Calculated properties

Crystal	Space group	System	Functional	Remark	Formation enthalpy [eV]
Hf₃Ti₄TaN₈ (hafnium titanium tantalum nitride)	R3̄m	neutral Ti vacancy (site 2 of 2), 32-atom supercell, elemental reference states	HSE06	doubtful: it includes the strain energy of another functional's geometry	2.55
Li2YScSe4	P2/m	neutral Y-on-Li antisite (site 2 of 2), 32-atom cell, from the pure elements	r²SCAN	-	-0.60
Cr₄AgZnS₈ (chromium silver zinc sulfide)	I4̄m2	neutral Cr on the S site (next to 3 Cr and 1 Zn), 28-atom supercell, elemental reference states	MACE-MPA-0 (machine-learned potential)	-	3.70
Cd₃Zn₅S₅Se₃	P1	neutral Se vacancy (next to 4 Zn), 32-atom supercell, elemental reference states	r2SCAN+D3(BJ)	doubtful: it includes the strain energy of another functional's geometry	4.31
intermetallic Y₃ZnGa₂	P3̄m1	neutral Y vacancy (next to 5 Ga and 3 Zn), 36-atom supercell, elemental reference states	r2SCAN+rVV10	-	2.20
CuAl3O6	P-1	neutral O vacancy, O-rich	r²SCAN	-	2.28
RaGa2SiSe6	P1	neutral Se vacancy (site 2 of 6), 30-atom cell, from the pure elements	PBEsol	-	2.08
LaY₃Te₄ (lanthanum yttrium telluride)	Cmmm	neutral Te vacancy (next to 1 La and 5 Y), 48-atom supercell, elemental reference states	PBEsol	-	3.52
AgIn2Sn2	I4mm	neutral In vacancy (next to 4 Ag, 4 In and 4 Sn), 25-atom cell, from the pure elements	HSE06	doubtful: it includes the strain energy of another functional's geometry	0.29
intermetallic YGa₄Al	Pmma	neutral interstitial Al, 48-atom supercell, elemental reference states	LDA	doubtful: it includes the strain energy of another functional's geometry	-0.24
BaSn₂O₃ (barium tin oxide)	Pca2₁	neutral O vacancy (site 2 of 3), 24-atom supercell, elemental reference states	r²SCAN	-	4.23
rock-salt lead(II) telluride	Fm3̄m	neutral Pb vacancy, Pb-rich regime	r2SCAN+rVV10	-	2.12
Pd₃AuTe₈ (palladium gold telluride)	C2/m	neutral Au on the Pd site (site 2 of 2), 36-atom supercell, elemental reference states	r²SCAN	doubtful: the cell, or its vacuum, may be too small for this result	0.80
LaGaTe2	P21/m	neutral Ga vacancy, Ga-rich	r2SCAN+rVV10	-	0.90
RbGeB₃O₇	Pna2₁	neutral Ge vacancy, Ge-rich regime	r²SCAN	-	9.35
WMo	R3	neutral Mo vacancy (12-fold site), 32-atom cell, Mo-rich	r²SCAN	-	3.78